Computed values

| formula | symmetry | functional | remark | result |
|---|---|---|---|---|
| orthorhombic K₄P₃ | No. 63 | HSE06 + spin-orbit coupling | - | undoped thermopower S at 300 K with relaxation time inversely proportional to the DOS -6 μV K⁻¹; undoped thermopower S at 600 K with relaxation time inversely proportional to the DOS -11 μV K⁻¹; undoped thermopower S at 900 K with relaxation time inversely proportional to the DOS -10 μV K⁻¹ |
| cubic Pb₇SnTe₈ | No. 225 | HSE06 + spin-orbit coupling | - | undoped thermopower S at 300 K with relaxation time inversely proportional to the DOS 2 μV K⁻¹; undoped thermopower S at 600 K with relaxation time inversely proportional to the DOS -16 μV K⁻¹; undoped thermopower S at 900 K with relaxation time inversely proportional to the DOS -35 μV K⁻¹ |
| W3MoSe8 | P-6m2 | HSE06 + spin-orbit coupling | - | undoped thermopower S at 900 K with relaxation time inversely proportional to the DOS 198 μV K⁻¹ |
| monoclinic BiCuO₂ | No. 11 | HSE06 + spin-orbit coupling | - | undoped thermopower S at 900 K with relaxation time inversely proportional to the DOS -967 μV K⁻¹ |
| ScInS2 | R-3m | r2SCAN + spin-orbit coupling | The undoped crystal's own electrons and holes change the coefficient by 10 μV/K or more up to 10¹⁸ per cm³ at 600 K and up to 10¹⁹ at 900 K, and the second set's often at heavier doping and lower temperature too. Those values hang on the gap, and on giving electrons and holes the same relaxation time. r2SCAN usually makes a gap too narrow. HSE06 gives these bands a gap of 0.82 eV | undoped thermopower S at 300 K with relaxation time inversely proportional to the DOS 986 μV K⁻¹; undoped thermopower S at 600 K with relaxation time inversely proportional to the DOS 519 μV K⁻¹; undoped thermopower S at 900 K with relaxation time inversely proportional to the DOS 360 μV K⁻¹ |
| monoclinic vanadium diarsenide | No. 12 | r2SCAN + spin-orbit coupling | The undoped crystal's own electrons and holes change the coefficient by 10 μV/K or more up to 10²¹ per cm³ at 300 K, up to 10²¹ at 600 K and up to 10²¹ at 900 K, and the second set's often at heavier doping and lower temperature too. Those values, of which some even have their sign reversed, hang on the overlap, and on giving electrons and holes the same relaxation time. r2SCAN can close a real gap. HSE06 gives these bands no gap | undoped thermopower S at 300 K with relaxation time inversely proportional to the DOS -36 μV K⁻¹; undoped thermopower S at 600 K with relaxation time inversely proportional to the DOS -32 μV K⁻¹; undoped thermopower S at 900 K with relaxation time inversely proportional to the DOS -20 μV K⁻¹ |
| monoclinic AgZnGaSe₃ | No. 8 | r2SCAN + spin-orbit coupling | The undoped crystal's own electrons and holes change the coefficient by 10 μV/K or more up to 10¹⁸ per cm³ at 600 K and up to 10¹⁹ at 900 K, and the second set's often at heavier doping and lower temperature too. Those values, of which some even have their sign reversed, hang on the gap, and on giving electrons and holes the same relaxation time. r2SCAN usually makes a gap too narrow. HSE06 gives these bands a gap of 1.14 eV | undoped thermopower S at 600 K with relaxation time inversely proportional to the DOS -451 μV K⁻¹; undoped thermopower S at 900 K with relaxation time inversely proportional to the DOS -294 μV K⁻¹ |
| 4H-zinc selenide | No. 186 | r2SCAN + spin-orbit coupling | - | undoped thermopower S at 900 K with relaxation time inversely proportional to the DOS -990 μV K⁻¹ |
| monoclinic Ge₄Te₃S | No. 13 | r2SCAN + spin-orbit coupling | The undoped crystal's own electrons and holes change the coefficient by 10 μV/K or more up to 10¹⁸ per cm³ at 600 K and up to 10¹⁹ at 900 K, and the second set's often at heavier doping and lower temperature too. Those values hang on the gap, and on giving electrons and holes the same relaxation time. r2SCAN usually makes a gap too narrow. HSE06 gives these bands a gap of 0.65 eV | undoped thermopower S at 300 K with relaxation time inversely proportional to the DOS 535 μV K⁻¹; undoped thermopower S at 600 K with relaxation time inversely proportional to the DOS 290 μV K⁻¹; undoped thermopower S at 900 K with relaxation time inversely proportional to the DOS 191 μV K⁻¹ |
| monoclinic CdSbS₂Br | No. 12 | r2SCAN + spin-orbit coupling | - | undoped thermopower S at 900 K with relaxation time inversely proportional to the DOS -958 μV K⁻¹ |
| rhombohedral MgCd₄Te₅ | No. 160 | r2SCAN + spin-orbit coupling | - | undoped thermopower S at 600 K with relaxation time inversely proportional to the DOS -991 μV K⁻¹; undoped thermopower S at 900 K with relaxation time inversely proportional to the DOS -664 μV K⁻¹ |
| LiSrN | P42/mmc | HSE06 + spin-orbit coupling | - | undoped thermopower S at 600 K with relaxation time inversely proportional to the DOS -967 μV K⁻¹; undoped thermopower S at 900 K with relaxation time inversely proportional to the DOS -652 μV K⁻¹ |
| Ba3In2O5Se | P4/mmm | HSE06 + spin-orbit coupling | - | undoped thermopower S at 900 K with relaxation time inversely proportional to the DOS -748 μV K⁻¹ |
| cubic PtIn₆Ga₂O₈ | No. 225 | HSE06 + spin-orbit coupling | - | undoped thermopower S at 900 K with relaxation time inversely proportional to the DOS -722 μV K⁻¹ |
| β-MoGe2 | I4/mmm | HSE06 + spin-orbit coupling | - | undoped thermopower S at 300 K with relaxation time inversely proportional to the DOS 12 μV K⁻¹; undoped thermopower S at 600 K with relaxation time inversely proportional to the DOS 20 μV K⁻¹; undoped thermopower S at 900 K with relaxation time inversely proportional to the DOS 18 μV K⁻¹ |
| NaCl-type lutetium nitride | - | r2SCAN + spin-orbit coupling | The undoped crystal's own electrons and holes change the coefficient by 10 μV/K or more up to 10¹⁹ per cm³ at 300 K, up to 10²⁰ at 600 K and up to 10²⁰ at 900 K, and the second set's often at heavier doping and lower temperature too. Those values, of which some even have their sign reversed, hang on the gap, and on giving electrons and holes the same relaxation time. r2SCAN usually makes a gap too narrow | undoped thermopower S at 300 K with relaxation time inversely proportional to the DOS -284 μV K⁻¹; undoped thermopower S at 600 K with relaxation time inversely proportional to the DOS -183 μV K⁻¹; undoped thermopower S at 900 K with relaxation time inversely proportional to the DOS -148 μV K⁻¹ |
| monoclinic AgBiSnS₃ | No. 11 | r2SCAN + spin-orbit coupling | The undoped crystal's own electrons and holes change the coefficient by 10 μV/K or more up to 10¹⁸ per cm³ at 900 K, and the second set's often at heavier doping and lower temperature too. Those values hang on the gap, and on giving electrons and holes the same relaxation time. r2SCAN usually makes a gap too narrow. HSE06 gives these bands a gap of 1.23 eV | undoped thermopower S at 600 K with relaxation time inversely proportional to the DOS 94 μV K⁻¹ |